Simulation summary

compound, space group, theory, result, measured
cubic Cr3RhN, Pm-3m, LDA, magnetization M 0.0 μB per atom, -
alpha-NaOH, -, r2SCAN+rVV10, volumetric mass density 2.17 g/cc; energy above the convex hull of competing phases 12 meV/atom; cohesive energy (E_coh) 3.56 eV per atom, "density = 2.03 g/cm³, cohesive energy = 999.75 kJ/mol (298 K)"
tetragonal TlBa2La2Cu2O9, I4/mmm, r2SCAN, volumetric mass density 7.39 g/cc; energy above the convex hull of competing phases 10 meV/atom; cohesive energy (E_coh) 5.21 eV per atom; density of states at the Fermi level 0.10 per eV per atom, -
rhombohedral SrThN2, R-3m, r2SCAN+rVV10, volumetric mass density 7.96 g/cc; energy above the convex hull of competing phases -184 meV/atom; cohesive energy (E_coh) 6.07 eV per atom, -